{"formula": "PtV₂Br₆", "sg": "P-31m, no. 162", "xc": "r2SCAN+U+rVV10", "net moment [μB/formula unit]": 0.00}
{"formula": "Y₄NbV₃Si₄", "sg": "I-42m, no. 121", "xc": "GGA-PBEsol", "remark": "doubtful: two programs disagree under PBEsol; another spin order may be lower", "net moment [μB/formula unit]": 1.93}
{"formula": "ZrSeS₂", "sg": "P2₁/m, no. 11", "xc": "r2SCAN+rVV10", "net moment [μB/formula unit]": 0.00}
{"formula": "Pb₃V₄O₁₃", "sg": "P3, no. 143", "xc": "r²SCAN", "net moment [μB/formula unit]": 0.00}
{"formula": "MnB₂", "sg": "P6/mmm, no. 191", "xc": "DFT-LDA", "remark": "not the ground state", "net moment [μB/formula unit]": 1.73}
{"formula": "CoNi3", "sg": "P4/mmm", "xc": "optPBE-vdW", "net moment [μB/formula unit]": 3.46}
{"formula": "MnIr3", "sg": "I4/mmm", "xc": "r²SCAN", "net moment [μB/formula unit]": 0.00}
{"formula": "Ho2O2S", "sg": "P-3m1", "xc": "r²SCAN", "remark": "4f moments left out", "net moment [μB/formula unit]": 0.00}
{"formula": "Cr₂Th₃N₆", "sg": "I4/mmm, no. 139", "xc": "r²SCAN", "net moment [μB/formula unit]": 0.00}
{"formula": "BaAlBO4", "sg": "Cm", "xc": "r²SCAN", "net moment [μB/formula unit]": 0.00}
{"formula": "LaGaOI₂", "sg": "P4/nmm, no. 129", "xc": "rev-vdW-DF2", "net moment [μB/formula unit]": 0.00}
{"formula": "SrLaIr4", "sg": "F-43m", "xc": "r²SCAN", "net moment [μB/formula unit]": 0.26}
{"formula": "Zr₇V(P₂O₇)₈", "sg": "P-1, no. 2", "xc": "PBE0", "remark": "the magnetic order is undecided", "net moment [μB/formula unit]": 1.00}
{"formula": "K2YCoO4", "sg": "Pm", "xc": "LC-ωPBE", "net moment [μB/formula unit]": 0.00}
{"formula": "CrRu2Sn", "sg": "Fm-3m", "xc": "HSE", "remark": "not the ground state", "net moment [μB/formula unit]": 2.11}
{"formula": "KInSn₂", "sg": "Cmcm, no. 63", "xc": "r²SCAN", "net moment [μB/formula unit]": 0.00}
{"formula": "CaPtSn", "sg": "Pnma, no. 62", "xc": "r²SCAN", "net moment [μB/formula unit]": 0.00}
{"formula": "Fe₆Rh₉Sn₅", "sg": "I-4, no. 82", "xc": "GGA-PBE", "net moment [μB/formula unit]": 20.56}
{"formula": "InGa2AsTe3", "sg": "Cm", "xc": "r2SCAN+rVV10", "net moment [μB/formula unit]": 0.00}
{"formula": "MnCo3PbSn3", "sg": "R3", "xc": "DFT-LDA", "remark": "another spin order may be lower", "net moment [μB/formula unit]": 2.50}
{"formula": "BaZn₂O₃", "sg": "Immm, no. 71", "xc": "HSE", "net moment [μB/formula unit]": 0.00}
{"formula": "Np₃Rh₄P₄", "sg": "Immm, no. 71", "xc": "r²SCAN", "net moment [μB/formula unit]": 3.87}
{"formula": "CeIn₃", "sg": "Pm-3m, no. 221", "xc": "optB86b-vdW", "remark": "in its own antiferromagnetic order", "net moment [μB/formula unit]": 0.00}
{"formula": "Li2MnVO4F", "sg": "Pnma", "xc": "r2SCAN+U", "net moment [μB/formula unit]": 0.00}
{"formula": "Lu3Ni2TaO9", "sg": "P21/c", "xc": "r2SCAN+U", "net moment [μB/formula unit]": 0.00}
{"formula": "Li₈Al₄Te", "sg": "R-3m, no. 166", "xc": "GGA-PBE", "net moment [μB/formula unit]": 0.00}
{"formula": "Zn₃FeSn₄P₁₆O₄₈", "sg": "P2, no. 3", "xc": "r²SCAN", "remark": "the magnetic order is undecided", "net moment [μB/formula unit]": 4.00}
{"formula": "defect chalcopyrite HgAl₂Te₄", "xc": "r2SCAN+rVV10", "net moment [μB/formula unit]": 0.00}
{"formula": "LiPt2Ag2", "sg": "P63/mmc", "xc": "r²SCAN", "net moment [μB/formula unit]": 0.00}
{"formula": "CdIn2SnTe4", "sg": "I222", "xc": "r2SCAN+rVV10", "net moment [μB/formula unit]": 0.00}
{"formula": "CeCu₄Si₃", "sg": "P4/mmm, no. 123", "xc": "r²SCAN", "remark": "the magnetic order is undecided", "net moment [μB/formula unit]": 0.74}
{"formula": "NbVNi", "sg": "R-3m, no. 166", "xc": "r²SCAN", "remark": "the magnetic order is undecided", "net moment [μB/formula unit]": 0.54}